r2SCAN+U predicts that monoclinic MoBa2F8 (space group No. 12) has a magnetic moment at the Mo site of 1.08 μ_B.